Simulation summary

When Rb3TlTa2S2Br10 [Pmm2] is calculated with PET-MAD-S 1.6 (machine-learned potential), the cell volume V is 574.8 Å³ and the number of formula units Z is 1.